Calculations on bct tin (I4/mmm) with GGA-PBEsol yield a conventional cell volume of 52.09 Å³ and a number of atoms in the cell of 2.

Calculations on Hf1 Ni2 Ti1 W2 (Imm2) with HSE06 hybrid DFT yield a volume of the unit cell of 184.3 Å³ and a number of atoms in the cell of 12.

With r2SCAN meta-GGA, we obtain for In1 Sn1 Zn1 (P-1) a unit-cell volume (Z = 2) of 138.4 Å³ and a volume per atom of 23.07 Å³.

With GGA-PBEsol, we obtain for NiSi (nickel monosilicide) (Cmmm) a unit-cell volume of 44.22 Å³ and a number of formula units Z of 2.

Calculations on Ba1 Fe3 Ga1 S7 (P1) with r2SCAN meta-GGA yield a volume of the unit cell (Z = 1) of 271.2 Å³.

With PBEsol+D3, we obtain for In2S3 (R-3c) a unit cell volume (hexagonal axes) of 662.0 Å³, a number of atoms in the cell of 30 and a volume per atom of 22.07 Å³.

Calculations on As1 B4 N3 (Pmm2) with GGA-PBEsol yield a unit cell volume (Z = 1) of 60.36 Å³.

With r²SCAN+rVV10, we obtain for Cs4 I5 In1 (P4) a unit cell volume of 453.2 Å³, a number of atoms in the cell of 10 and a volume per atom of 45.32 Å³.

Calculations on Bi2 I1 O4 Pr1 (P4/mmm) with MACE-MPA-0 (machine-learned potential) yield a unit cell volume (Z = 1) of 157.3 Å³.

With r2SCAN meta-GGA, we obtain for Co1 Hf2 P1 (P2_1/m) a conventional cell volume of 128.2 Å³ and a number of formula units Z of 2.

With optB88-vdW, we obtain for Ag (elemental silver) a unit cell volume (4 atoms) of 70.81 Å³.

With r2SCAN meta-GGA, we obtain for Hg4 Pb1 Se2 Te3 (R3m) a volume of the unit cell (hexagonal axes, Z = 3) of 1052 Å³ and a volume per atom of 35.08 Å³.

With r²SCAN+rVV10, we obtain for Cs3BaCa2Bi3 (Pmmn) a volume of the unit cell (Z = 2) of 856.4 Å³.

Calculations on Ag1 Al1 Li2 (F-43m) with LAK yield a unit cell volume (16 atoms) of 255.6 Å³.

Calculations on cubic GeTe (Fm-3m) with GGA-PBEsol yield a unit cell volume (Z = 4) of 206.1 Å³ and a volume per atom of 25.76 Å³.

With r2SCAN meta-GGA, we obtain for Re3 Si1 (R-3c) a volume of the conventional unit cell (hexagonal axes, Z = 6) of 353.5 Å³.